Computed values

Q: What does AFQMC on cohesion (with the RPA's size correction) give for BeCdGe$_{2}$P$_{4}$ (No. 82)?
A: The auxiliary-field QMC cohesive energy E$_{coh}$ is 3.566 eV atom⁻¹ and the relative correlation contribution to the cohesive energy is 49 %.